{"compound": "Zn3Mg6Ca2", "space_group": "P-62m, #189", "method": "r²SCAN", "Zn 3d electron count per atom (filled states)": 10, "barycentre of the filled part of the Zn 3d band referenced to the Fermi energy [eV]": -7.35}
{"compound": "ZnAu2RhSc4", "space_group": "R-3m, #166", "method": "r²SCAN", "Sc 3d electron count per atom (filled states)": 1.9, "barycentre of the filled part of the Sc 3d band referenced to the Fermi energy [eV]": -2.25, "Rh 4d electron count per atom (filled states)": 8.5, "barycentre of the filled part of the Rh 4d band referenced to the Fermi energy [eV]": -2.60, "Au 5d electron count per atom (filled states)": 9.6, "barycentre of the filled part of the Au 5d band referenced to the Fermi energy [eV]": -5.34}
{"compound": "Y3CSb", "space_group": "Cmcm, #63", "method": "r²SCAN", "Y 4d electron count per atom (filled states)": 2.0, "C 2p electron count per atom (filled states)": 3.4, "barycentre of the filled part of the C 2p band referenced to the Fermi energy [eV]": -1.99, "Sb 5s electron count per atom (filled states)": 1.5, "barycentre of the filled part of the Sb 5s band referenced to the Fermi energy [eV]": -9.65, "Sb 5p electron count per atom (filled states)": 3.9}
{"compound": "ZnNi14Cr", "space_group": "P4/mmm, #123", "method": "r²SCAN", "Cr 3d electron count per atom (filled states)": 5.1, "barycentre of the filled part of the Cr 3d band referenced to the Fermi energy [eV]": -2.63, "Ni 3d electron count per atom (filled states)": 8.8, "barycentre of the filled part of the Ni 3d band referenced to the Fermi energy [eV]": -2.24, "Zn 3d electron count per atom (filled states)": 10, "barycentre of the filled part of the Zn 3d band referenced to the Fermi energy [eV]": -7.36}
{"compound": "Ga2Pt2O7", "space_group": "Fd-3m, #227", "method": "r²SCAN", "O 2p electron count per atom (filled states)": 4.8, "barycentre of the filled part of the O 2p band referenced to the valence band edge Ev [eV]": -3.45}
{"compound": "C11H12N2O4S", "space_group": "P-1, #2", "method": "r2SCAN+rVV10", "N 2p electron count per atom (filled states)": 3.6, "barycentre of the filled part of the N 2p band referenced to the valence band edge Ev [eV]": -4.24, "S 3p electron count per atom (filled states)": 1.4, "barycentre of the filled part of the S 3p band referenced to the valence band edge Ev [eV]": -7.56}
{"compound": "BaLaNi2Ge4", "space_group": "Amm2", "method": "r²SCAN", "Ba 5p electron count per atom (filled states)": 5.9, "barycentre of the filled part of the Ba 5p band referenced to the Fermi energy [eV]": -12.98, "La 5d electron count per atom (filled states)": 2.2, "barycentre of the filled part of the La 5d band referenced to the Fermi energy [eV]": -2.59, "La 4f electron count per atom (filled states)": 0.2, "barycentre of the filled part of the La 4f band referenced to the Fermi energy [eV]": -1.72}
{"compound": "NiGaGe", "space_group": "F-43m", "method": "r²SCAN", "Ni 3d electron count per atom (filled states)": 8.9, "barycentre of the filled part of the Ni 3d band referenced to the Fermi energy [eV]": -2.43, "Ga 4s electron count per atom (filled states)": 1.2, "barycentre of the filled part of the Ga 4s band referenced to the Fermi energy [eV]": -6.88, "Ga 4p electron count per atom (filled states)": 2.1, "barycentre of the filled part of the Ga 4p band referenced to the Fermi energy [eV]": -4.49}
{"compound": "HoTl3As2O6", "space_group": "P-3m1, #164", "method": "r²SCAN", "As 4s electron count per atom (filled states)": 1.2, "barycentre of the filled part of the As 4s band referenced to the valence band edge Ev [eV]": -7.42, "As 4p electron count per atom (filled states)": 1.8, "barycentre of the filled part of the As 4p band referenced to the valence band edge Ev [eV]": -4.02, "O 2p electron count per atom (filled states)": 4.9, "barycentre of the filled part of the O 2p band referenced to the valence band edge Ev [eV]": -2.92}
{"compound": "C8H13Cl2N5O4Zn", "space_group": "P-1", "method": "r2SCAN+rVV10", "Zn 3d electron count per atom (filled states)": 10, "barycentre of the filled part of the Zn 3d band referenced to the valence band edge Ev [eV]": -5.39, "C 2p electron count per atom (filled states)": 2.3, "barycentre of the filled part of the C 2p band referenced to the valence band edge Ev [eV]": -6.07, "O 2p electron count per atom (filled states)": 4.7, "barycentre of the filled part of the O 2p band referenced to the valence band edge Ev [eV]": -4.36}
{"compound": "TlICl", "space_group": "I4/mmm, #139", "method": "r2SCAN+rVV10", "Tl 6s electron count per atom (filled states)": 1.9, "barycentre of the filled part of the Tl 6s band referenced to the valence band edge Ev [eV]": -3.48, "Tl 6p electron count per atom (filled states)": 0.8, "I 5p electron count per atom (filled states)": 4.9, "barycentre of the filled part of the I 5p band referenced to the valence band edge Ev [eV]": -1.84, "Cl 3p electron count per atom (filled states)": 5.4}
{"compound": "ZnAg6Sb", "space_group": "P-1, #2", "method": "r²SCAN", "Sb 5p electron count per atom (filled states)": 3.9, "barycentre of the filled part of the Sb 5p band referenced to the Fermi energy [eV]": -3.35}